First-principles data

Crystal; Space group; Method; Result
pyrite-type SiP2; Pa-3; DFT-r2SCAN; "E_above_hull 14 meV atom⁻¹; cohesive energy Ec 3.96 eV atom⁻¹; electronic density of states at the Fermi level N(EF) 0.12 per eV per atom; Sommerfeld parameter γ from the bare DOS at EF 0.84 mJ/(mol K²); ρ_calc 3.19 g/cm^3"
PdCu5Zn2; Pbam, no. 55; DFT-r2SCAN; "E_above_hull 26 meV atom⁻¹; cohesive energy Ec 3.48 eV atom⁻¹; electronic density of states at the Fermi level N(EF) 0.31 per eV per atom; Sommerfeld parameter γ from the bare DOS at EF 5.76 mJ/(mol K²); ρ_calc 9.32 g/cm^3"
AgCuHgSnTe4; I-4, no. 82; r2SCAN+rVV10; "E_above_hull 10 meV atom⁻¹; cohesive energy Ec 2.85 eV atom⁻¹; electronic density of states at the Fermi level N(EF) 0.02 per eV per atom; Sommerfeld parameter γ from the bare DOS at EF 0.48 mJ/(mol K²); ρ_calc 6.61 g/cm^3; SOC-corrected formation energy -0.154 eV atom⁻¹"
Sm2Cr2Fe15; R-3m, no. 166; DFT-r2SCAN; "E_above_hull 106 meV atom⁻¹; electronic density of states at the Fermi level N(EF) 0.61 per eV per atom; Sommerfeld parameter γ from the bare DOS at EF 27.2 mJ/(mol K²); ρ_calc 7.79 g/cm^3; total magnetic moment without the 4f contribution 36.17 μB per formula unit"
ScMnGa; P6_3/mmc, no. 194; DFT-r2SCAN; "E_above_hull 39 meV atom⁻¹; cohesive energy Ec 3.82 eV atom⁻¹; electronic density of states at the Fermi level N(EF) 0.65 per eV per atom; Sommerfeld parameter γ from the bare DOS at EF 4.59 mJ/(mol K²); ρ_calc 5.32 g/cm^3"
Mg2Pd3Si; R-3m, no. 166; DFT-r2SCAN; "E_above_hull 8 meV atom⁻¹; cohesive energy Ec 4.09 eV atom⁻¹; electronic density of states at the Fermi level N(EF) 0.18 per eV per atom; Sommerfeld parameter γ from the bare DOS at EF 2.52 mJ/(mol K²); ρ_calc 6.86 g/cm^3"
PtIn2 alloyed with Au at 1 of 7 Pt positions and Pb at 1 of 14 In positions; -; DFT-r2SCAN; "relative volume change upon formation from the pure elements -2.52 %; heat of formation -0.537 eV/atom; E_hull (compound itself excluded from the hull) 0.012 eV/atom"
CsCeBeSe4; P21/m; r2SCAN+rVV10; "E_above_hull 57 meV atom⁻¹; cohesive energy Ec 4.23 eV atom⁻¹; electronic density of states at the Fermi level N(EF) 0.29 per eV per atom; Sommerfeld parameter γ from the bare DOS at EF 4.83 mJ/(mol K²); ρ_calc 5.08 g/cm^3"
Sm3NiGaS7; P6_3, no. 173; DFT-r2SCAN; "constant-volume heat capacity (Cv, 50 K) 74 J/(mol K); constant-volume heat capacity (Cv, 100 K) 167 J/(mol K); constant-volume heat capacity (Cv, 200 K) 250 J/(mol K); constant-volume heat capacity (Cv, 298 K) 275 J/(mol K); constant-volume heat capacity (Cv, 600 K) 293 J/(mol K); constant-volume heat capacity (Cv, 1000 K) 296 J/(mol K)"
cadmium oxyorthosilicate (Cd3SiO5); P4/nmm, no. 129; DFT-r2SCAN; "vibrational entropy at 50 K 22.5 J/(mol K); vibrational entropy at 100 K 67.5 J/(mol K); vibrational entropy at 200 K 148.5 J/(mol K); vibrational entropy at 298 K 212.4 J/(mol K); vibrational entropy at 600 K 345.6 J/(mol K); vibrational entropy at 1000 K 454.5 J/(mol K)"
La5Pt2Au2; Cmce; DFT-r2SCAN; "E_above_hull 42 meV atom⁻¹; cohesive energy Ec 5.16 eV atom⁻¹; electronic density of states at the Fermi level N(EF) 0.95 per eV per atom; Sommerfeld parameter γ from the bare DOS at EF 20.25 mJ/(mol K²); ρ_calc 9.79 g/cm^3; SOC-corrected formation energy -0.952 eV atom⁻¹"
Li4Al2Ti5Nb4O25; P1, no. 1; r2SCAN, harmonic; "ratio of the frequencies just above and just below the lowest phonon gap in r2SCAN (1 for a gapless spectrum) 1; phonon zero-point energy computed with the r2SCAN functional 75.8 meV atom⁻¹; r2SCAN phonon entropy Sph(298 K) 644 J/(mol K)"
Ca2GaGeN; P2_1/m, no. 11; DFT-r2SCAN; "constant-volume heat capacity (Cv, 50 K) 27.5 J/(mol K); constant-volume heat capacity (Cv, 100 K) 67.0 J/(mol K); constant-volume heat capacity (Cv, 200 K) 100.5 J/(mol K); constant-volume heat capacity (Cv, 298 K) 111.5 J/(mol K); constant-volume heat capacity (Cv, 600 K) 121.0 J/(mol K); constant-volume heat capacity (Cv, 1000 K) 123.5 J/(mol K)"
K2Ni2(SO4)3; P2_13, no. 198; r2SCAN+U; "constant-volume heat capacity (Cv, 50 K) 78 J/(mol K); constant-volume heat capacity (Cv, 100 K) 169 J/(mol K); constant-volume heat capacity (Cv, 200 K) 264 J/(mol K); constant-volume heat capacity (Cv, 298 K) 321 J/(mol K); constant-volume heat capacity (Cv, 600 K) 410 J/(mol K); constant-volume heat capacity (Cv, 1000 K) 446 J/(mol K)"
RuCo4InGa2; I4/mmm, no. 139; PBEsol+DMFT; Sommerfeld constant 27.504 mJ/(mol K²)
RhCoNi2Ag2; P1, no. 1; PBEsol+DMFT; Sommerfeld constant 108.60 mJ/(mol K²)